Calculated properties

CsN2ORe in Pbcm was studied in r2SCAN, where its magnetic moment per formula unit equals 0.00 μB.
Within r2SCAN+U+rVV10, CoH3O3 in P1 is found to have a net magnetic moment of 0.00 μB/formula unit.
Within r2SCAN, AuTaN2 in P-1 is found to have a magnetic moment per formula unit of 0.00 μB.
ErPt5 in P6/mmm was studied in PBEsol (remark: other calculations of this phase find no net moment), where its magnetic moment equals 2.59 μB per formula unit.
Ta14Te11Se15 in R3 was studied in r2SCAN, where its total spin moment per formula unit equals 0.00 μB.
Within r2SCAN, Sc2Fe3Ga4 in Fmmm is found to have a total spin moment per formula unit of 5.17 μB.
Ru4Co2MnNi in Amm2 was studied in PBEsol (remark: another spin order may be lower), where its magnetic moment per formula unit equals 1.28 μB.
Within optB88-vdW, BaMnO3 in R3m (remark: another spin order may be lower) is found to have a total magnetic moment per formula unit of 1.0 μB.
AsLa5S4 in I4/mmm was studied in r2SCAN+rVV10, where its total spin moment per formula unit equals 0.00 μB.
GeSn3Ti4Y4 in I4mm was studied in HSE06 (remark: another spin order may be lower), where its magnetic moment equals 2.64 μB per formula unit.
B2CoFe in Pmn2_1 was studied in TPSS, where its net moment equals 1.14 μB/formula unit.
FeLa2Sn in R3m was studied in LDA (VWN) (remark: not the ground state), where its net moment per formula unit equals 1.36 μB.
Fe4Ni5 in I4/mmm was studied in HISS, where its net magnetic moment equals 15.41 μB/formula unit.
Within r2SCAN, LaO6Si2Tl in C2/c is found to have a total magnetic moment of 0.00 μB/formula unit.
BNb5Ru4 in P2/m was studied in r2SCAN, where its magnetic moment per formula unit equals 0.00 μB.
Within r2SCAN, Mn6ZnGeN2 in P4/mmm is found to have a magnetic moment per formula unit of 0.13 μB.
Al3Li2Mn5 in R-3m was studied in r2SCAN (remark: the magnetic order is undecided), where its total spin moment per formula unit equals 2.54 μB.
MnO2 in Pbcn was studied in r2SCAN+U+rVV10, where its magnetic moment per formula unit equals 0.00 μB.
Within r2SCAN, CaCu2GaS4 in I-42m is found to have a net moment of 0.00 μB per formula unit.
Within r2SCAN, Al20F2Mg2Na4O33 in R-3m is found to have a magnetic moment per formula unit of 0.00 μB.
Within PBEsol+SOC, Na2OsCl6 in R-3 (remark: other calculations of this phase find no net moment) is found to have a total spin moment of 1.48 μB per formula unit.
Ba3NiTa2O9 in P-3m1 was studied in PBE+D3 (remark: in its own antiferromagnetic order), where its total spin moment equals 0.00 μB per formula unit.
Within PBE, Ta2Ti in I4/mmm is found to have a net magnetic moment of 0.00 μB per formula unit.
NaAg7Al8O16 in P1 was studied in r2SCANh, where its magnetic moment equals 0.00 μB/formula unit.